Simulation summary

cesium cerium tin selenide Cs2CeSnSe4 (P2/m)
functional: r2SCAN+rVV10
mean Bader charge (Cs): 0.77 e
mean Bader charge (Ce): 1.84 e
mean Bader charge (Sn): 0.99 e
mean Bader charge (Se): -1.09 e